Computed values

orthorhombic CaP4O11 [Cmce, No. 64], fluorine at the oxygen position (F_{O}), 8f site at (0, 0.13, 0.4) by r²SCAN with HSE06 band edges → spectral width of the emission at T = 300 K (h⁺ capture, initial q = -1) 0.92 eV
beta-GaS [P63/mmc, No. 194], bromine at the sulfur position (Br_{S}) by r²SCAN+rVV10 with HSE06 band edges → spectral width of the emission at T = 300 K (h⁺ capture, initial q = 0) 0.43 eV
zinc-blende GaAs [F-43m, No. 216], arsenic-on-gallium antisite defect (As_{Ga}) by r²SCAN with HSE06 band edges → spectral width of the emission at T = 300 K (h⁺ capture, initial q = 0) 0.23 eV
Mg4SnSe6 [Cc], Se vacancy, site 4a at 0.12 0.27 0.29 by r²SCAN+rVV10 with HSE06 band edges (remark: further charges may be stable) → full width at half maximum of the emission band at 300 K for electron capture at charge +2 0.63 eV
Ba2MgGe2O7 [P-421m], N on O's site, site 2c at 0 0.5 0.84 by r²SCAN with HSE06 band edges → full width at half maximum of the emission band at 300 K for electron capture at charge 0 0.67 eV
H-type La2Si2O7 [P-1], N on O's site, site 2i at 0.3 0.9 0.98 by r²SCAN with HSE06 band edges → full width at half maximum of the emission band at 300 K for electron capture at charge 0 0.80 eV
monoclinic HfI4 [C2/c, No. 15], selenium at the iodine position (Se_{I}), 8f site at (0.06, 0.12, 0.62) by r²SCAN+rVV10 with HSE06 band edges → full width at half maximum of the emission band at 300 K for electron capture at charge 0 0.46 eV
triclinic HfTiO4 [P-1, No. 2], fluorine at the oxygen position (F_{O}), 2i site at (0.22, 0.08, 0.88) by r²SCAN with HSE06 band edges → spectral width of the emission at T = 300 K (h⁺ capture, initial q = 0) 0.54 eV
ZrO2 [Pca21], Er on Zr's site by r²SCAN with HSE06 band edges → full width at half maximum of the emission band at 300 K for electron capture at charge 0 0.63 eV
hexagonal BN, germanium at the boron position (Ge_{B}) by r²SCAN+rVV10 with HSE06 band edges (remark: The perfect crystal gains by a distortion that a defect or a carrier set off in another calculation, so it is probably unstable at 0 K, and these numbers are for the undistorted form) → full width at half maximum of the emission band at 300 K for electron capture at charge +1 0.69 eV
SrSnO3 [Imma], Co on Sn's site by r²SCAN with HSE06 band edges (remark: further charges may be stable; The perfect crystal gains by a distortion that a defect or a carrier set off in another calculation, so it is probably unstable at 0 K, and these numbers are for the undistorted form) → full width at half maximum of the emission band at 300 K for electron capture at charge +1 0.52 eV